First-principles data

Q: What does r2SCAN+rVV10 give for monoclinic Ba$_2$InGaN in P2$_1$/m?
A: The elastic constant (C11) is 74.7 GPa, the elastic constant (C12) is 22.2 GPa, the elastic constant (C13) is 26.3 GPa, the elastic constant (C22) is 58.5 GPa, the elastic constant (C23) is 30.3 GPa and the elastic constant (C33) is 47.1 GPa.

Q: What does r2SCAN+U give for rhombohedral CoSi(BO$_3$)$_2$ in R-3?
A: The elastic constant (C15) is 2.8 GPa.

Q: What does r2SCAN meta-GGA give for tetragonal Cu$_4$MnTe$_4$ in I-42m?
A: The elastic constant (C11) is 72.5 GPa, the elastic constant (C12) is 47.0 GPa, the elastic constant (C13) is 46.8 GPa, the elastic constant (C33) is 81.5 GPa, the elastic constant (C44) is 26.0 GPa and the elastic constant (C66) is 29.3 GPa.

Task: estimate the r2SCAN+U result for inverse weberite MnVF$_5$·2H$_2$O.
Answer: elastic constant (C11) 140 GPa, elastic constant (C12) 53.7 GPa, elastic constant (C13) 38.2 GPa, elastic constant (C22) 83.0 GPa, elastic constant (C23) 34.2 GPa and elastic constant (C33) 67.8 GPa